According to r2SCAN+rVV10 with HSE06 band edges, the hydrogen interstitial in cubic ZnHg₃S₄ [P4̄3m] (in the growth regime where the defect forms most readily) has a formation energy (charge +1, Fermi level at VBM) of 0.14 eV and a formation energy (charge 0, Fermi level at VBM) of 1.18 eV.

According to r2SCAN+rVV10 with HSE06 band edges, a substitutional nitrogen impurity at the selenium site in triclinic Bi₄P₆Se₁₈ [P1̄] (most favourable growth environment for this defect, position 2i, (x, y, z) = (0.3, 0.19, 0.24)) (remark: further charges may be stable) has a formation energy (charge +3, Fermi level at VBM) of 2.92 eV, a formation energy (charge 0, Fermi level at VBM) of 2.56 eV and a formation energy (charge -1, Fermi level at VBM) of 2.89 eV.

At the r2SCAN with HSE06 band edges level, calcium on the indium site in monoclinic InCaF₅ [C2/c] (in the growth regime where the defect forms most readily) (remark: further charges may be stable) shows a formation energy (charge +1, Fermi level at VBM) of 1.87 eV, a formation energy (charge 0, Fermi level at VBM) of 0.99 eV and a formation energy (charge -1, Fermi level at VBM) of 4.30 eV.

According to r2SCAN with HSE06 band edges, a substitutional cadmium impurity at the yttrium site in cubic yttrium oxide [Ia3̄] (Wyckoff site 8a, (x, y, z) = (0, 0, 0), atomic chemical potentials minimizing the defect formation energy) has a formation energy (charge -1, Fermi level at VBM) of 3.12 eV.

According to r2SCAN with HSE06 band edges, interstitial H in Sr3Mg2Cu2As4 [P-3m1] (in the growth that favours it most) has a formation energy (charge +1, Fermi level at VBM) of 1.52 eV, a formation energy (charge 0, Fermi level at VBM) of 1.21 eV and a formation energy (charge -1, Fermi level at VBM) of 1.22 eV.

According to r2SCAN with HSE06 band edges, a vacancy on the oxygen sublattice in orthorhombic CdK₂O₂ [Pbcn] (in the growth regime where the defect forms most readily) (remark: further charges may be stable) has a formation energy (charge +2, Fermi level at VBM) of -2.00 eV, a formation energy (charge +1, Fermi level at VBM) of -0.96 eV and a formation energy (charge 0, Fermi level at VBM) of 0.72 eV.

At the r2SCAN+rVV10 with HSE06 band edges level, a substitutional magnesium impurity at the indium site in tetragonal In₃CuP₂Te₂ [P4̄m2] (Wyckoff 1d, x = 0, y = 0, z = 0.5, most favourable chemical potentials for this defect) shows a formation energy (charge 0, Fermi level at VBM) of 0.92 eV and a formation energy (charge -1, Fermi level at VBM) of 0.96 eV.

According to r2SCAN+rVV10 with HSE06 band edges, a vacancy on the selenium sublattice in orthorhombic ZnMgSe₂ [Pmc2₁] (Wyckoff site 2a, (x, y, z) = (0, 0.17, 0.38), atomic chemical potentials minimizing the defect formation energy) has a formation energy (charge +2, Fermi level at VBM) of -0.76 eV, a formation energy (charge 0, Fermi level at VBM) of 2.54 eV, a formation energy (charge -1, Fermi level at VBM) of 5.31 eV and a formation energy (charge -2, Fermi level at VBM) of 8.36 eV.

According to r2SCAN with HSE06 band edges, a substitutional terbium impurity at the lanthanum site in tetragonal Pd₂La₂O₅ [P4₂/m] (in the growth regime where the defect forms most readily) has a formation energy (charge 0, Fermi level at VBM) of 0.20 eV.

At the r2SCAN+rVV10 with HSE06 band edges level, a vacancy on the hydrogen sublattice in triclinic C₈H₁₄ClGaN₆S₂ [P1̄] (Wyckoff position 2i (0.22, 0.23, 0.76), chemical potentials set by the decomposition products) shows a formation energy (charge +1, Fermi level at VBM) of 0.70 eV, a formation energy (charge 0, Fermi level at VBM) of 0.83 eV and a formation energy (charge -1, Fermi level at VBM) of 2.71 eV.

According to r2SCAN+rVV10 with HSE06 band edges, Li on Sr's site in Sr2CaP2 [Ibam] (in the growth that favours it most) has a formation energy (charge +1, Fermi level at VBM) of 1.70 eV and a formation energy (charge -1, Fermi level at VBM) of 2.52 eV.

At the r2SCAN with HSE06 band edges level, F on O's site in Na2Ca3Si6O16 [P-1] (site 2i at 0.12 0.74 0.86, in the growth that favours it most) shows a formation energy (charge +1, Fermi level at VBM) of -2.61 eV, a formation energy (charge 0, Fermi level at VBM) of 2.19 eV and a formation energy (charge -1, Fermi level at VBM) of 5.85 eV.